Simulation summary

Ce2CoGa9Ge2 (P4/nmm) was studied in r2SCAN meta-GGA, where its unit-cell volume equals 525.0 Å³ and its number of formula units Z equals 2.
Within vdW-DF2, NiHf2Si3 (Fmmm, No. 69) is found to have a unit-cell volume of 788.5 Å³ and a number of atoms in the cell of 48.
Within r2SCAN meta-GGA, Nb3YO6 (P1, No. 1) is found to have a unit-cell volume of 130.6 Å³ and a number of atoms in the cell of 10.
Within PBE+D3(BJ), BaMg2Sb2 (P-3m1) is found to have a unit-cell volume of 157.0 Å³, a number of formula units Z of 1 and a volume per atom of 31.40 Å³.
Within r2SCAN meta-GGA, YSrLiS3 (C2/m, No. 12) is found to have a unit-cell volume of 542.4 Å³, a number of atoms in the cell of 24 and a volume per atom of 22.60 Å³.
cubic Sc2O3 was studied in r2SCAN meta-GGA, where its unit-cell volume (Z = 16) equals 950.4 Å³.
ordered PbSe0.5Te0.5 (Pmc21, No. 26) was studied in DFT (PBEsol), where its unit-cell volume (8 atoms) equals 256.5 Å³.
Sr4Ir4CdInSi2 (I4mm) was studied in OFR2, where its unit-cell volume (24 atoms) equals 573.3 Å³.
SnAgBaNaSe4 (I-4, No. 82) was studied in PBEsol+D3(BJ)+SOC, where its unit-cell volume equals 425.9 Å³ and its number of formula units Z equals 2.
Within MACE-MPA-0 (machine-learned potential), PbSbO2I (P21/m, No. 11) is found to have a unit-cell volume (Z = 2) of 248.9 Å³.
Within r2SCAN meta-GGA, Pd13Se2 (P-1, No. 2) is found to have a unit-cell volume (15 atoms) of 231.8 Å³.
ZrCuCsS3 (Cmcm, No. 63) was studied in B3LYP, where its unit-cell volume (24 atoms) equals 613.2 Å³.
PtNbS2Se2 (P-3m1, No. 164) was studied in DFT-LDA, where its unit-cell volume (Z = 1) equals 116.0 Å³.
Within r2SCAN meta-GGA, ZnCoS2 (P-4m2) is found to have a unit-cell volume of 150.4 Å³ and a number of atoms in the cell of 8.
Th2P2SeS (P21/m) was studied in r2SCAN meta-GGA, where its unit-cell volume equals 271.3 Å³ and its number of formula units Z equals 2.
Within r2SCAN meta-GGA, NaGe (P21/c) is found to have a unit-cell volume (32 atoms) of 803.2 Å³.
Within PW91, MgSiN2 (R3m, No. 160) is found to have a unit-cell volume (hexagonal axes, 12 atoms) of 134.5 Å³ and a volume per atom of 11.21 Å³.
Within DFT (PBE), Pb2Ag3Y3Si (P-62m, No. 189) is found to have a unit-cell volume (9 atoms) of 211.0 Å³.
Within PET-OMat-S (machine-learned potential), defect chalcopyrite Al2ZnTe4 is found to have a unit-cell volume (Z = 2) of 444.1 Å³.
Within r2SCAN meta-GGA, PtMgLa (P21/m, No. 11) is found to have a unit-cell volume of 421.6 Å³ and a number of atoms in the cell of 18.
Within MS-PBEl, CaSr3O4 (Cmmm, No. 65) is found to have a unit-cell volume of 270.8 Å³ and a number of formula units Z of 2.
ordoñezite (ZnSb2O6) was studied in DFT (PBEsol), where its unit-cell volume equals 205.9 Å³, its number of atoms in the cell equals 18 and its volume per atom equals 11.44 Å³.
Within Stillinger-Weber (force field), CdZnS2 (P3m1) is found to have a unit-cell volume (8 atoms) of 177.1 Å³.
Within r2SCAN meta-GGA, Sr3Ge2As4 (P2/m, No. 10) is found to have a unit-cell volume (9 atoms) of 246.0 Å³.